Calculated properties

tetragonal Ti<sub>2</sub>CoCaO<sub>6</sub> (space group P4<sub>2</sub>/nmc); HSE06; calculated VBM–CBM gap 3.00 eV
AgAsCu2STe3 (space group #8); HSE06 (remark: doubtful); calculated VBM–CBM gap 0.27 eV
monoclinic NiMg<sub>7</sub>Li<sub>8</sub>Rb<sub>8</sub>O<sub>16</sub> (space group Cm); r2SCAN; calculated VBM–CBM gap 1.52 eV
SrLaAgTe3 (space group Pnma); r2SCAN+rVV10; calculated VBM–CBM gap 1.35 eV
CuAsN2 (space group Fdd2), I-42d order; SCAN; calculated VBM–CBM gap 0.00 eV
CuBSSe (space group I-42d), random substitutional alloy; HSE06; calculated VBM–CBM gap 2.43 eV
CdI2-type SiS<sub>2</sub> (space group P-3m1); HSE06; calculated VBM–CBM gap 2.23 eV
orthorhombic Sc<sub>6</sub>NiS<sub>4</sub> (space group Cmcm); HSE06; calculated VBM–CBM gap 0.00 eV
Ba<sub>0.25</sub>Sr<sub>0.75</sub>Bi<sub>2</sub>Ta<sub>2</sub>O<sub>9</sub> (space group I4/mmm), random substitutional alloy; HSE06 (remark: The cell didn't keep the structure that is given, since the atoms of one kind of site moved 0.44 Å together, so its values are those of a distorted form); calculated VBM–CBM gap 3.72 eV
monoclinic CaC<sub>2</sub>O<sub>4</sub>·H<sub>2</sub>O (space group P2<sub>1</sub>/c); HSE06; calculated VBM–CBM gap 5.32 eV
orthorhombic TiO<sub>2</sub> (space group Pbcn); r2SCAN; calculated VBM–CBM gap 2.53 eV; vs expt.: TiO2 (phase not stated): band gap 3.0 eV (bulk)
tetragonal CrCu<sub>4</sub>Se<sub>4</sub> (space group I-42m); r2SCAN; calculated VBM–CBM gap 0.00 eV
monoclinic C<sub>16</sub>H<sub>14</sub>Ag<sub>4</sub>I<sub>5</sub>N (space group Pc); HSE06; calculated VBM–CBM gap 1.98 eV
tetragonal Cd<sub>5</sub>OS<sub>4</sub> (space group I-4m2); HSE06; calculated VBM–CBM gap 1.74 eV
ilmenite-type ZnGeO<sub>3</sub>; DD-RSH-CAM with spin-orbit coupling; calculated VBM–CBM gap 5.83 eV
trigonal Ti<sub>2</sub>Se<sub>3</sub> (space group P-31c); HSE06; calculated VBM–CBM gap 0.89 eV
monoclinic GaAgNaCl<sub>5</sub> (space group C2/c); HSE06; calculated VBM–CBM gap 4.60 eV
orthorhombic InScCdO<sub>4</sub> (space group Imma); PBEsol; calculated VBM–CBM gap 1.93 eV
monoclinic C<sub>10</sub>H<sub>10</sub>Br<sub>4</sub> (space group P2<sub>1</sub>/c), under an applied pressure of 4 GPa; r2SCAN; calculated VBM–CBM gap 2.83 eV
fluorite-type Al<sub>2</sub>Au, -1.5% biaxial strain in (111), no Poisson relaxation; HSE06; calculated VBM–CBM gap 0.00 eV; vs expt.: unstrained Al2Au (Fm-3m): band gap 0 eV (a metal, no gap)
monoclinic NbZrO<sub>3</sub>N (space group P2<sub>1</sub>/c); HSE06; calculated VBM–CBM gap 2.78 eV
M-Nb2O5 (space group I4/mmm); AM05; calculated VBM–CBM gap 1.75 eV; vs expt.: Nb2O5 (orthorhombic, Pbam): band gap 3.5 eV
(100) tetragonal CrBaO<sub>4</sub> surface (space group I4<sub>1</sub>/amd), d<sub>slab</sub> = 3.9 Å; GW (G₀W₀@r2SCAN); calculated VBM–CBM gap 7.01 eV; vs expt.: bulk CrBaO4 (Pnma): band gap 2.63 eV
monoclinic TaCaBa<sub>2</sub>O<sub>6</sub> (space group C2/m); OFR2; calculated VBM–CBM gap 0.00 eV